| compound | symmetry | theory | result |
|---|---|---|---|
| C14H16N2 | P2_1/c, no. 14 | r²SCAN+rVV10 | electron effective mass m* along a direction tilted 32° from the reciprocal axis a* 2.8 m0; electron effective mass along [010] 4.5 m0; me* at 7° from [101] 5.1 m0 |
| MgV4O8 | C2 | r²SCAN+U | electron effective mass along [010] 3.2 m0; effective mass mn* for electrons 4° away from the a axis 4.1 m0; electron effective mass along a direction 4° from the reciprocal axis c* 48 m0 |
| RbHf2(PO4)3 | R-3c | r2SCAN | ab-plane effective electron mass 4.4 m0; electron m* (∥ c) 2.3 m0 |
| Bi2SrBa3S | Immm, no. 71 | r²SCAN+rVV10 | electron effective mass along [010] 0.20 m0; conduction-band effective mass along a 0.27 m0; electron m* (∥ c) 1.0 m0 |
| Rb2GeAs2Se6 | P-3, no. 147 | r²SCAN+rVV10 | ab-plane effective electron mass 0.69 m0; electron m* (∥ c) 1.0 m0 |
| C10H17N5O5 | P2_1, no. 4 | r²SCAN+rVV10 | electron effective mass along [010] 3.3 m0; effective electron mass at 2° to the c direction 19 m0 |
| C16H13ClN2O3 | Cc, no. 9 | r²SCAN+rVV10 | electron effective mass m* along a direction tilted 15° from the reciprocal axis a* 1.6 m0; electron effective mass along [010] 3.6 m0; effective electron mass at 15° to the c direction 16 m0 |
| VAlLa3Se7 | P6_3, no. 173 | r²SCAN+rVV10 | ab-plane effective electron mass 15 m0; electron m* (∥ c) 1.7 m0 |